DFT results

Q: What does r2SCAN give for the Ti2Mn3Al (2 2 -1) surface in No. 12?
A: The work function is 4.22 eV.